Simulation summary

Task: estimate the DFT (r2SCAN) result for Rh₆HfSiP₃ in P6̄.
Answer: absorption cross section per unit volume of a small sphere in water from 400 to 700 nm 11 μm²/μm³ and absorption cross section per unit volume of a small sphere in water from 700 to 1350 nm 4.5 μm²/μm³